Calculated properties

[DFT-r2SCAN] Ca3Pt2Ga2 [Pbcm]: avg. imaginary dielectric constant from band-to-band transitions (800–2500 nm) = 39.1, average C_abs/V of a small sphere in water (λ = 700–1350 nm) = 4.7 μm² per μm³, average C_abs/V of a small sphere in water (λ = 400–700 nm) = 27.9 μm² per μm³